When La3FeSiS7 in P63 is calculated with r2SCAN shifted to the HSE06 gap, the calculated onset energy in excess of the band gap E_g is 0.62 eV, the energy at which direct absorption first reaches 10 per micrometre is 2.28 eV, the 589 nm absorption coefficient due to k-conserving transitions is 2.2 per μm and the maximum theoretical PV efficiency for a 0.5-micrometer-thick absorber (direct absorption only) is 18.9 %. We ran r²SCAN on Co7 Si1 in Fmm2, No. 42 and found that its volumetric mass density is 8.61 g/cm³, its E_coh is 4.77 eV/atom and its DOS at E_F is 0.88 per eV per atom. When In1 Ti1 Zr2 in C2/m, No. 12 is calculated with r²SCAN, the max. atomic-sphere spin moment m_s is 1.28 μ_B. When NaCo2(SeO4)2(OH)·H2O in Cm is calculated with r2SCAN+U shifted to the HSE06 gap, the energy at which direct absorption first reaches 1 per micrometre is 4.78 eV, the calculated onset energy in excess of the band gap E_g is 0.70 eV, the energy at which direct absorption first reaches 10 per micrometre is 5.87 eV, the 589 nm absorption coefficient due to k-conserving transitions is 0.00 per μm and the maximum theoretical PV efficiency for a 0.5-micrometer-thick absorber (direct absorption only) is 0.0 %. We ran r²SCAN on Al1 Au2 Ti1 in Fm-3m, No. 225 and found that its heat of formation is -0.46 eV/atom. When the α-Ga2O3(0001)–titanium disilicide interface is calculated with r2SCAN with HSE06 band edges (remark: this method failed its lab check), the φ_Bn is -0.02 eV and the φ_Bp is 4.64 eV. When AgV4Te8 in F-43m is calculated with r2SCAN + SOC, the silver orbital moment m_orb for S ∥ a is -0.007 μ_B and the vanadium orbital moment m_orb for S ∥ a is -0.006 μ_B. We ran r²SCAN on Ag8 In2 Mg1 in C2/m, No. 12 and found that its mean Bader charge on magnesium atoms is 1.57 e, its mean Bader charge on silver atoms is -0.28 e and its mean Bader charge on indium atoms is 0.35 e. We ran r²SCAN on Ag2 Pd1 Pt1 in P63/mmc, No. 194 and found that its atomic volume is 16.0 Å³ per atom. When B1 V2 in I4/m, No. 87 is calculated with r²SCAN, the calculated bandgap is 0.00 eV. We ran r²SCAN on F6 O1 Sn4 in P212121, No. 19 and found that its centre of the most intense infrared absorption band is 344 cm⁻¹, its integrated IR intensity (strongest peak) is 409 km/mol, its total IR intensity is 4928 km/mol and its maximum polar LO phonon wavenumber is 625 cm⁻¹. We ran r2SCAN with HSE06 band edges on a H_i center in double perovskite La2MgPtO6 (Δμ at the growth limit of lowest defect ΔH_f) and found that its midgap formation energy is 1.71 eV. When H1 Li1 Te1 in Pmc21, No. 26 is calculated with WC, the heat of formation is -0.38 eV/atom. When Cu2 Mg1 Se4 Sn1 in Pmn21, No. 31 is calculated with r²SCAN, the heat of formation is -0.61 eV/atom. We ran r²SCAN on orthorhombic Ni2Si and found that its ħω_p is 4.4 eV, its rms electron speed at E_F is 0.39 ×10⁶ m/s, its total density of states at E_F (spin up + spin down) is 0.53 per eV per atom, its total e–ph coupling constant is 0.32, its transport electron-phonon coupling constant is 0.34 and its phonon energy at which the cumulative transport electron-phonon coupling reaches half its total is 19 meV. When it is measured, the plasma energy is 2.4 eV (optical). When Hf1 N1 Ti1 in P3m1, No. 156 is calculated with r²SCAN, the R(450 nm) is 43 %, the R(550 nm) is 46 %, the R(633 nm) is 47 % and the R(650 nm) is 48 %. When Mg4 Pt1 Ru1 Si2 in P-6m2, No. 187 is calculated with r²SCAN, the nearest-neighbour Pt–Si distance is 2.42 angstrom, the nearest-neighbour Ru–Si distance is 2.42 angstrom, the nearest-neighbour Mg–Ru distance is 2.82 angstrom and the nearest-neighbour Mg–Pt distance is 2.84 angstrom. When La3 Sb2 Y1 in Immm, No. 71 is calculated with r2SCAN+rVV10, the ⟨ε_2^inter⟩ (800–2500 nm) is 23. We ran MS-PBEl on Co1 Mn2 Sn1 in F-43m, No. 216 (-2% (111) biaxial strain) and found that its atomic volume is 14.4 Å³ per atom. We ran r²SCAN on the N_O–V_In complex in Ga1 In1 O4 Zn1 in P2/m, No. 10 (ordered arrangement of the alloy atoms) (remark: N_O–v_In(+4) may not be converged; N_O–v_In(+2) may not be converged) and found that its (+4/+2) CTL above the VBM is -0.07 eV. We ran r²SCAN on Ag2 Pd1 Pt5 in Immm, No. 71 ([001] axis strained uniaxially by -0.8%) and found that its lowest optical-branch frequency at the BZ center (negative for an imaginary mode) is 79.26 cm⁻¹. We ran r²SCAN on the (10-10) surface of V5Si3 in P63/mcm (ending in Si over V) and found that its mean tensile surface stress (τ_11 + τ_22)/2 is 4.1 N/m. We ran PET-OMat-S (machine-learned potential) on Al6 As1 N2 P3 in P3m1, No. 156 and found that its heat of formation is -0.57 eV/atom. We ran r²SCAN on Na5Al3F14 in P4/mnc and found that its volumetric mass density is 3.06 g/cm³. Experiment gives Na5Al3F14 (P4/mnc) a density of 2.9 g/cm³ (chiolite).